Simulation summary

When MoO7SnTi (P21/m, no. 11) is calculated with HSE, the theoretical E_g is 3.21 eV.

We ran HSE on Ba2HgSb2 (Cmc21) and found that its theoretical E_g is 0.53 eV.

We ran r²SCAN on Ca8InN4 (I4/m, no. 87) and found that its total magnetic moment per atom is 0.07 μB per atom.

When Cu2GaInO2Se2 (Fmm2, no. 42) is calculated with r²SCAN, the calculated density is 6.059 g/cc, the average nearest-neighbor distance ⟨d_NN⟩ is 2.103 angstrom, the lattice parameter a is 7.249 angstrom, the lattice parameter b is 7.622 angstrom, the unit-cell edge length c is 9.951 angstrom and the mean distance between the oxygen site and the 4 closest atoms is 2.077 angstrom.

When CuFeSb2Te2 (Pmc21, no. 26) is calculated with HSE (remark: not the ground state), the total magnetic moment per atom is 0.50 μB per atom.

When Ba8PtZn2 (C2/m) is calculated with r²SCAN+rVV10, the theoretical E_g (with SOC) is 0.00 eV.

We ran r²SCAN on ClO8Pb2Se2V (P21, no. 4) and found that its mean net atomic charge of Pb from Bader analysis is 1.49 e, its mean net atomic charge of V from Bader analysis is 2.33 e, its mean net atomic charge of Se from Bader analysis is 2.05 e, its mean net atomic charge of Cl from Bader analysis is -0.70 e and its mean net atomic charge of O from Bader analysis is -1.09 e.

We ran r²SCAN on Ca4AsBr5 (C2/m) and found that its B_0 is 22 GPa.

We ran r²SCAN on FrLiPbO3 (P21/m) and found that its energy above hull (E_hull) is 12 meV/atom, its calculated density is 7.63 g/cc and its formation energy with SOC is -1.386 eV/atom.

We ran r²SCAN on Mn3P (I-4) and found that its nearest-neighbour Mn–P distance is 2.38 angstrom.

When C15H12Cl2N2O2 (P-1, no. 2) is calculated with HSE, the theoretical E_g is 3.47 eV.

We ran r²SCAN+rVV10 on CsGePuSe3 (P21/m, no. 11) and found that its energy above hull (E_hull) is 48 meV/atom, its cohesion energy is 4.07 eV/atom, its calculated density is 5.67 g/cc and its formation energy with SOC is -1.275 eV/atom.

When LiS2Sc (R-3m, no. 166) is calculated with HSE, the theoretical E_g is 2.52 eV.

When scheelite zirconium germanate is calculated with a learned potential, quasi-harmonic to first order, on a structure that the potential relaxed and DFT didn't, the coefficient of linear thermal expansion parallel to c at room temperature (machine learning force field) is 6.4 ppm/°C.

We ran r²SCAN+U on AgF6NiZn (C2/c, no. 15) and found that its total magnetic moment per atom is 0.11 μB per atom.

When the point defect V_Al in Al3CuP2Se2 (P-4m2, no. 115) (site 2f at 0.5 0.5 0.26) is calculated with HSE, the transition level ε(2-/3-) measured from the VBM is 1.08 eV and the transition level ε(2-/3-) measured down from the CBM is 0.83 eV.